With DFT-r2SCAN, we obtain for Ba4ZnSi3 [Pmm2] a stiffness matrix element C11 of 68.9 GPa, a stiffness matrix element C12 of 13.4 GPa, a stiffness matrix element C13 of 13.7 GPa, a stiffness matrix element C22 of 62.0 GPa, a stiffness matrix element C23 of 21.8 GPa and a stiffness matrix element C33 of 32.3 GPa. Calculations on In6I3BrCl2 [C2/m] with r²SCAN+rVV10 yield an average net Bader charge per In atom of 0.65 e, an average net Bader charge per I atom of -0.58 e, an average net Bader charge per Br atom of -0.70 e and an average net Bader charge per Cl atom of -0.74 e.